Calculated properties

Ga8MnSc2 (P4/mmm) was studied in r2SCAN, where its log moment slope with log volume equals 1.38 and its hydrostatic bulk modulus equals 81.8 GPa.

FeIr (I41/amd) was studied in r2SCAN, where its nearest neighbours (Fe–Ir) equals 2.60 Å.

Ba2CoZnO2S2 (P3m1) (+3.6% biaxial strain in the (0001) plane, other dimensions held) was studied in PBEsol (remark: doubtful), where its mean electron effective mass equals 5.95 m_e.

Within revPBE+D3, defect chalcopyrite CdIn2Te4 is found to have a calculated least direct gap of 0.89 eV. When CdIn2Te4 (I-4) is measured, the smallest direct gap is 1.25 eV.

NiRhIr (C2/m) was studied in HSE06, where its calculated band gap equals 0.00 eV.

Within HSE06+D3, Ho2PoS2 (Immm) (remark: 4f levels left out) is found to have a calculated band gap of 2.06 eV.

Within r2SCAN, MoPt2Ta (Cmmm) is found to have a density of 17.71 g/cm³, a mean distance to the nearest neighbour of 2.758 Å, a lattice constant a of 5.516 Å, a lattice constant b of 8.195 Å, a lattice constant c of 2.767 Å and a mean distance from the Pt site to its 12 nearest neighbours of 2.808 Å.

FeK3Np2O9 (P-3m1) was studied in r2SCAN, where its distance to the next valence band of its spin equals 0.00 eV.